Calculated properties

r²SCAN run on ScMgPd2Al2 (space group P-3m1, trigonal) finished: states at the Fermi level = 0.47 per eV per atom
r²SCAN run on TiCuGe (space group Pnma, orthorhombic) finished: states at the Fermi level = 0.59 per eV per atom
r²SCAN run on MnNi2Zn2 (space group C2/m, monoclinic) finished: states at the Fermi level = 0.40 per eV per atom
r²SCAN run on BaCu6P2 (space group P4/mmm) finished: states at the Fermi level = 0.29 per eV per atom
r²SCAN run on YPdZnGa2 (space group I-4m2) finished: states at the Fermi level = 0.51 per eV per atom
r²SCAN run on Zr4MnRu3 (space group P4/mmm, tetragonal) finished: states at the Fermi level = 0.50 per eV per atom
r²SCAN run on HfZr2C2 (space group Immm, orthorhombic) finished: states at the Fermi level = 0.44 per eV per atom
r2SCAN+U run on V3O5F (space group P2_1, monoclinic) finished: states at the Fermi level = 0.032 per eV per atom
r²SCAN run on Ti3IrAl2C (space group Fd-3m) finished: states at the Fermi level = 0.57 per eV per atom
r²SCAN run on CaCo2P2 (space group I4/mmm, tetragonal) finished: states at the Fermi level = 0.44 per eV per atom
r²SCAN run on C14 Laves phase HoTc2 finished: states at the Fermi level = 1.12 per eV per atom
r²SCAN run on Mg4Au3Bi (space group R-3m) finished: states at the Fermi level = 0.26 per eV per atom
r²SCAN run on SrCu2Sn2 (space group C2/m, monoclinic) finished: states at the Fermi level = 0.37 per eV per atom
r²SCAN run on Sr2CaBiO6 (space group R-3, rhombohedral) finished: states at the Fermi level = 0.65 per eV per atom
r²SCAN run on Zr2Ir3Al (space group P63/mmc) finished: states at the Fermi level = 0.68 per eV per atom
r²SCAN run on Ba2Pd6ZnIn (space group R-3, rhombohedral) finished: states at the Fermi level = 0.41 per eV per atom
r²SCAN run on half-Heusler HoAuPb finished: states at the Fermi level = 0.034 per eV per atom
r²SCAN run on MgTiAuZn (space group F-43m) finished: states at the Fermi level = 0.52 per eV per atom
r²SCAN run on Ca3CuGa2 (space group Pnma, orthorhombic) finished: states at the Fermi level = 0.60 per eV per atom
r²SCAN run on Cu3Au (space group P63/mmc) finished: states at the Fermi level = 0.31 per eV per atom
r²SCAN run on TaV5Mo6 (space group Immm, orthorhombic) finished: states at the Fermi level = 0.64 per eV per atom
r2SCAN+U run on AlCrGeO6 (space group P4_2nm, tetragonal) finished: states at the Fermi level = 0.082 per eV per atom
r²SCAN run on Sc4Ir2Zn (space group R-3m, rhombohedral) finished: states at the Fermi level = 0.67 per eV per atom
r²SCAN run on YZn12 (space group I4/mmm, tetragonal) finished: states at the Fermi level = 0.18 per eV per atom